According to HSE06, Li_i diffusion in polar orthorhombic hafnium oxide (q=+1) (remark: this method missed its lab check) has an activation energy for migration along [0 0 1] of 1.17 eV.